1. 66.7SiO2-20B2O3-13.3P2O5 glass (mol%): r2SCAN+rVV10 (remark: a learned potential made the glass) vibrational entropy S_vib at 300 K 1.67 k_B per atom, zero-point vibrational energy 112 meV/atom
2. Ge33Se37S30 glass: r2SCAN+rVV10 (remark: a learned potential made the glass) vibrational entropy S_vib at 300 K 4.26 k_B per atom, zero-point vibrational energy 35.0 meV/atom
3. 71.7HfO2-15.6Al2O3-12.7ZrO2 glass (mol%): r2SCAN+rVV10 (remark: a learned potential made the glass) vibrational entropy S_vib at 300 K 2.20 k_B per atom, zero-point vibrational energy 73.4 meV/atom
4. amorphous Ga14Se64Te22: r2SCAN+rVV10 (remark: a learned potential made the glass) vibrational entropy S_vib at 300 K 5.28 k_B per atom, zero-point vibrational energy 23.7 meV/atom
5. glassy Co49B26Fe25: r²SCAN (remark: a learned potential made the glass) vibrational entropy S_vib at 300 K 2.84 k_B per atom, zero-point vibrational energy 52.5 meV/atom
6. Si0.66Zr0.22Ba0.12O0.481N0.933 glass: r2SCAN+rVV10 (remark: a learned potential made the glass) vibrational entropy S_vib at 300 K 1.80 k_B per atom, zero-point vibrational energy 93.8 meV/atom
7. glassy Fe78P12B10: r²SCAN (remark: a learned potential made the glass) vibrational entropy S_vib at 300 K 3.18 k_B per atom, zero-point vibrational energy 45.0 meV/atom
8. Ge43Te57 glass: r2SCAN+rVV10 (remark: a learned potential made the glass) vibrational entropy S_vib at 300 K 5.54 k_B per atom, zero-point vibrational energy 20.6 meV/atom
9. 38.8In2O3-45SnO2-16.3Al2O3 glass (mol%): r2SCAN+rVV10 (remark: a learned potential made the glass) vibrational entropy S_vib at 300 K 2.36 k_B per atom, zero-point vibrational energy 69.1 meV/atom
10. 29.9Al2O3-39ZrO2-19.5SiO2-11.7HfO2 glass (mol%): r2SCAN+rVV10 (remark: a learned potential made the glass) vibrational entropy S_vib at 300 K 1.89 k_B per atom, zero-point vibrational energy 83.6 meV/atom
11. amorphous Si58B23P19 oxide: r2SCAN+rVV10 (remark: a learned potential made the glass) vibrational entropy S_vib at 300 K 1.68 k_B per atom, zero-point vibrational energy 110 meV/atom
12. Ge35As17Te48 glass: r2SCAN+rVV10 (remark: a learned potential made the glass) vibrational entropy S_vib at 300 K 5.33 k_B per atom, zero-point vibrational energy 22.5 meV/atom
13. 33.3Ga2O3-40SiO2-26.7WO3 glass (mol%): r2SCAN+rVV10 (remark: a learned potential made the glass) vibrational entropy S_vib at 300 K 2.27 k_B per atom, zero-point vibrational energy 82.5 meV/atom
14. As39Ge30Se31 glass: r2SCAN+rVV10 (remark: a learned potential made the glass) vibrational entropy S_vib at 300 K 4.59 k_B per atom, zero-point vibrational energy 28.6 meV/atom
15. 68.3SiO2-22La2O3-9.8TiO2 glass (mol%): r2SCAN+rVV10 (remark: a learned potential made the glass) vibrational entropy S_vib at 300 K 2.23 k_B per atom, zero-point vibrational energy 84.4 meV/atom
16. 90SiO2-10MgO glass (mol%): r2SCAN+rVV10 (remark: a learned potential made the glass) vibrational entropy S_vib at 300 K 1.71 k_B per atom, zero-point vibrational energy 103 meV/atom
17. AlO0.644N0.571 glass: r2SCAN+rVV10 (remark: a learned potential made the glass) vibrational entropy S_vib at 300 K 1.48 k_B per atom, zero-point vibrational energy 93.1 meV/atom
18. Sb54Ge15Se31 glass: r2SCAN+rVV10 (remark: a learned potential made the glass) vibrational entropy S_vib at 300 K 5.36 k_B per atom, zero-point vibrational energy 21.9 meV/atom
19. amorphous Si43La24Nb19Bi14 oxide: r2SCAN+rVV10 (remark: a learned potential made the glass) vibrational entropy S_vib at 300 K 2.39 k_B per atom, zero-point vibrational energy 78.8 meV/atom
20. glassy Fe41Ni30B22Zr7: r²SCAN (remark: a learned potential made the glass) vibrational entropy S_vib at 300 K 3.07 k_B per atom, zero-point vibrational energy 48.8 meV/atom
21. amorphous As35Ge23Se42: r2SCAN+rVV10 (remark: a learned potential made the glass) vibrational entropy S_vib at 300 K 4.70 k_B per atom, zero-point vibrational energy 28.4 meV/atom
22. 26.6In2O3-38SiO2-17.7MgO-17.7ZnO glass (mol%): r2SCAN+rVV10 (remark: a learned potential made the glass) vibrational entropy S_vib at 300 K 2.29 k_B per atom, zero-point vibrational energy 76.7 meV/atom
23. Hf0.4Y0.23Al0.21Zr0.16O1.599N0.12 glass: r2SCAN+rVV10 (remark: a learned potential made the glass) vibrational entropy S_vib at 300 K 2.30 k_B per atom, zero-point vibrational energy 70.1 meV/atom
24. 75ZnO-17SiO2-8SnO2 glass (mol%): r2SCAN+rVV10 (remark: a learned potential made the glass) vibrational entropy S_vib at 300 K 2.56 k_B per atom, zero-point vibrational energy 68.9 meV/atom
25. 45SnO2-23ZnO-21GeO2-11SiO2 glass (mol%): r2SCAN+rVV10 (remark: a learned potential made the glass) vibrational entropy S_vib at 300 K 2.36 k_B per atom, zero-point vibrational energy 73.5 meV/atom
26. C51H31Si18 glass (mass density 1.798 g cm⁻³): r2SCAN+rVV10 (remark: a learned potential made the glass) vibrational entropy S_vib at 300 K 0.968 k_B per atom, zero-point vibrational energy 180 meV/atom
27. glassy Co83Nb6Ta6Zr5: r²SCAN (remark: a learned potential made the glass) vibrational entropy S_vib at 300 K 3.76 k_B per atom, zero-point vibrational energy 34.1 meV/atom
28. SiO0.8N0.8 glass: r2SCAN+rVV10 (remark: a learned potential made the glass) vibrational entropy S_vib at 300 K 1.37 k_B per atom, zero-point vibrational energy 109 meV/atom
29. 50Na2O–50B2O3 glass (mol%): r2SCAN+rVV10 (remark: a learned potential made the glass) vibrational entropy S_vib at 300 K 2.27 k_B per atom, zero-point vibrational energy 96.5 meV/atom
30. Si0.58Mg0.34Ca0.08O1.072N0.339 glass: r2SCAN+rVV10 (remark: a learned potential made the glass) vibrational entropy S_vib at 300 K 1.73 k_B per atom, zero-point vibrational energy 94.0 meV/atom
31. Ge40As25S35 glass: r2SCAN+rVV10 (remark: a learned potential made the glass) vibrational entropy S_vib at 300 K 4.05 k_B per atom, zero-point vibrational energy 34.8 meV/atom
32. glassy Co39B23Fe21Zr17: r²SCAN (remark: a learned potential made the glass) vibrational entropy S_vib at 300 K 3.12 k_B per atom, zero-point vibrational energy 48.4 meV/atom